Calculated properties

| formula | space group | theory | root mean square Fermi speed [×10⁶ m/s] | coupling weighted logarithmic mean phonon energy [meV] | coupling weighted root mean square phonon energy [meV] | lambda times mean square phonon energy [meV²] | phonon energy below which half of lambda lies [meV] | highest phonon energy [meV] |
|---|---|---|---|---|---|---|---|---|
| FeB-type CuLa | - | r²SCAN | 0.32 | 8.1 | 9.8 | 44 | 8.3 | 19 |
| hexagonal TaSi<sub>2</sub> | - | r²SCAN | 0.50 | 24 | 29 | 320 | 20 | 52 |
| Ir<sub>7</sub>Ca<sub>4</sub>Sb<sub>6</sub> | Im-3m, cubic | PBEsol with spin–orbit coupling | 0.23 | 13 | 15 | 91 | 13 | 31 |